Simulation summary

| Compound | Space group | System | Theory | Remark | Highest optical phonon frequency at Γ [cm⁻¹] |
|---|---|---|---|---|---|
| ordered Sn0.5Ge0.25Si0.25O2 | C2/m | - | rigid-ion Morse (force field) | without LO-TO splitting | 929 |
| Ti2Sn | P63/mmc | - | PBEsol | without LO-TO splitting | 287 |
| Ba2CuO2Cl | R-3m | [0001] axis strained uniaxially by +1.5% | AM05 | without LO-TO splitting | 636 |
| B2 MgAg | - | - | PET-MAD-S 1.6 (machine-learned potential) | without LO-TO splitting | 206 |
| hcp Re | - | (0001) biaxial strain, ε = -2.4% | PBEsol | without LO-TO splitting | 130 |
| Hf2TaWN2 | P4mm | - | PET-OMat-S (machine-learned potential) | without LO-TO splitting | 492 |
| LaLuO3 | P-6m2 | - | PET-OMat-S (machine-learned potential) | without LO-TO splitting | 607 |
| half-Heusler LiCdN | F-43m | - | PET-OMat-S (machine-learned potential) | without LO-TO splitting | 315 |